Computed values

## PdBrCl (P1̄)
r²SCAN+rVV10 results
density: 4.94 g/cm³
cohesive energy: 2.93 eV/atom

## Li₅GeN₃ (C2/m)
r²SCAN+rVV10 results
density: 3.04 g/cm³
energy above competing phases: 7 meV/atom
cohesive energy: 3.60 eV/atom
experiment: Li5GeN3 (cubic, Ia-3): density = 2.95 g/cm³

## B₆Se (R3̄m)
r²SCAN+rVV10 results
density: 3.61 g/cm³
energy above competing phases: -9 meV/atom
cohesive energy: 5.89 eV/atom

## InGaSbP3 (P3m1)
r2SCAN results
density: 4.470 g/cm³
mean distance to the nearest neighbour: 2.498 Å
lattice constant a: 4.369 Å
lattice constant c: 8.970 Å
mean distance from the Sb site to its 4 nearest neighbours: 2.533 Å

## Re₅Ru₂B₄ (R3̄m)
r2SCAN results
density: 15.41 g/cm³
cohesive energy: 7.06 eV/atom
states at Fermi level: 0.392 per eV per atom

## NaSnN (P63mc)
rev-vdW-DF2 results
density: 4.90 g/cm³
energy above competing phases: 4 meV/atom

## Pt₂GaAl₃ (Immm)
r²SCAN+rVV10 results
density: 8.75 g/cm³
energy above competing phases: 76 meV/atom
cohesive energy: 5.22 eV/atom
states at Fermi level: 0.31 per eV per atom

## Sr₂ScIn₃O₈ (Pmn2₁)
r2SCAN results
density: 6.28 g/cm³
energy above competing phases: 5 meV/atom
cohesive energy: 5.27 eV/atom

## CrRhPt₂ (P4/mmm)
r2SCAN results
density: 15.79 g/cm³
cohesive energy: 5.36 eV/atom
states at Fermi level: 1.14 per eV per atom

## MoRe₂Se₄ (P1̄)
r²SCAN+rVV10 results
density: 8.81 g/cm³
energy above competing phases: -35 meV/atom
cohesive energy: 5.24 eV/atom

## Mn₄Ti₇O₁₆ (P1̄)
r²SCAN+U+rVV10 results
density: 4.27 g/cm³
energy above competing phases: 28 meV/atom

## HoAuCd (P6̄2m)
r2SCAN results
density: 11.82 g/cm³
energy above competing phases: -33 meV/atom
states at Fermi level: 0.57 per eV per atom

## Ba2La2Co4O11 (Pmmm)
r2SCAN results
density: 6.65 g/cm³
energy above competing phases: 22 meV/atom
cohesive energy: 5.57 eV/atom

## Na₄In₂H (Cmmm)
r²SCAN+rVV10 results
density: 3.26 g/cm³
cohesive energy: 1.91 eV/atom
states at Fermi level: 0.341 per eV per atom

## CsTaF6 (P63mc)
PBE results
density: 2.32 g/cm³
energy above competing phases: 34 meV/atom
cohesive energy: 5.24 eV/atom

## NaLiCl₂ (P4₁2₁2)
r2SCAN results
density: 2.14 g/cm³
energy above competing phases: 20 meV/atom
cohesive energy: 3.38 eV/atom

## SrMgPt (Pnma)
r2SCAN results
density: 7.07 g/cm³
energy above competing phases: -47 meV/atom
cohesive energy: 3.86 eV/atom
states at Fermi level: 0.31 per eV per atom

## UPd4Au (F-43m)
PBE results
density: 13.48 g/cm³
energy above competing phases: 16 meV/atom
cohesive energy: 4.40 eV/atom
states at Fermi level: 1.87 per eV per atom

## chromium dibromide (CrBr₂) (C2/m)
r2SCAN results
density: 4.13 g/cm³
energy above competing phases: -45 meV/atom
cohesive energy: 3.06 eV/atom
experiment: density = 4.236 g/cm³ (monoclinic, 298 K), cohesive energy = 3.18 eV per atom (heats of formation)

## LuFe₂Ge₂ (P4/nmm)
r2SCAN results
density: 8.93 g/cm³
energy above competing phases: 142 meV/atom
cohesive energy: 4.56 eV/atom
states at Fermi level: 0.55 per eV per atom

## PdBr2 (C2/m)
r²SCAN+rVV10 results
density: 5.50 g/cm³
cohesive energy: 2.84 eV/atom
experiment: PdBr2 (P21/c): cohesive energy = 2.47 eV per atom (heats of formation); PdBr2 (monoclinic, P21/c): density = 5.173 g/cm³ (289 K)

## Ca₄CoO₅ (R3̄m)
r2SCAN results
density: 3.89 g/cm³
energy above competing phases: 61 meV/atom
cohesive energy: 5.48 eV/atom

## pyrite-type iron diselenide
r2SCAN results
density: 7.39 g/cm³
cohesive energy: 3.51 eV/atom
experiment: density = 7.34 g/cm³ (dzharkenite, pyrite type, from X-ray cell)

## delta-V2O5 (C2/c)
PBE+U results
density: 4.06 g/cm³
experiment: V2O5 (Pmmn): density = 3.352 g/cm³ (295.8 K)